## ZrPbSc2O6 (R3), neutral missing scandium atom (site 2 of 2), 70-site supercell
r²SCAN+rVV10 results
total spin moment per cell: 1 μB
maximum local spin moment: 0.203 μB

## (010) Ga7Li2 surface (Cm)
r²SCAN results
work function Φ: 4.05 eV

## ZnCo2La5 (I4/mcm)
r²SCAN results
shortest La–Co distance: 2.97 Å
shortest La–Zn distance: 3.29 Å

## Ru4RhNi (P3m1), (11-20) surface, 5.3 Å film
r²SCAN+rVV10 results
remark: doubtful: the cells may be in different spin or electronic states, so their differences needn't come from the stated change
DOS within ~0.2 eV of EF: 1.188 states/eV per atom

## Fe12Si2O23H2 (C2)
r²SCAN+U+rVV10 results
calculated band gap: 2.24 eV

## SrYAuS3 (Cmcm)
r²SCAN results
average atomic basin volume of strontium from Bader analysis: 18.9 Å³
average atomic basin volume of yttrium from Bader analysis: 14.3 Å³
average atomic basin volume of gold from Bader analysis: 22.0 Å³
average atomic basin volume of sulfur from Bader analysis: 27.4 Å³

## Mg3Be4Se2Te5 (R3m)
r²SCAN results
remark: without LO-TO splitting
highest Γ-point phonon frequency: 527 1/cm

## Na3Cu2IrO6 (C2/m)
r²SCAN results
electron DOS mass mde: 3.1 m₀
CB effective density of states at 300 K: 1.4e+20 cm⁻³
energy distance to the next-lowest conduction band with the same spin orientation: 0.20 eV
hole eff. mass: 1.9 m₀
density of states effective mass of holes: 4.9 m₀
valence-band effective DOS at 300 K: 2.7e+20 cm⁻³

## ZrMgN2 (R-3m)
PET-OMat-S (machine-learned potential) results
κl,avg (300 K): 14.16 W m⁻¹ K⁻¹
κph(300 K) perpendicular to the c axis: 15.77 W m⁻¹ K⁻¹
c-axis lattice thermal conductivity at 300 K: 10.94 W m⁻¹ K⁻¹
directionally averaged lattice thermal conductivity at 300 K without isotope scattering: 14.58 W m⁻¹ K⁻¹

## high-temperature BaGeO3, missing oxygen atom, position 4a, x/a = 0.24, y/b = 0.1, z/c = 0.59
r²SCAN with HSE06 band edges results
remark: further charges may be stable
ZPL position for electron capture by a center of charge +2: 2.94 eV
structural relaxation energy after a defect of charge +2 captures an electron: 2.42 eV
average phonon energy ⟨ħω⟩ for electron trapping at a defect of charge +2: 17 meV
HR factor S, lower limit (e⁻ capture, charge state +2): 144.7
classical electron capture barrier ΔEb (initial charge +2): 0.03 eV

## RhLi4H5 (I4/mmm)
r²SCAN with spin–orbit coupling results
remark: The undoped crystal's own electrons and holes change the coefficient by 10 μV/K or more up to 10²¹ per cm³ at 300 K, up to 10²¹ at 600 K and up to 10²¹ at 900 K, and the second set's often at heavier doping and lower temperature too. Those values, of which some even have their sign reversed, hang on the overlap, and on giving electrons and holes the same relaxation time. r2SCAN can close a real gap
equilibrium electron-hole pair density of the undoped crystal at 300 K: 4.2e+21 cm⁻³
equilibrium electron-hole pair density of the undoped crystal at 600 K: 4.2e+21 cm⁻³
equilibrium electron-hole pair density of the undoped crystal at 900 K: 4.3e+21 cm⁻³

## GaCuO2 (I-42d)
r²SCAN results
average atomic basin volume of copper from Bader analysis: 13.1 Å³
average atomic basin volume of gallium from Bader analysis: 8.6 Å³
average atomic basin volume of oxygen from Bader analysis: 12.6 Å³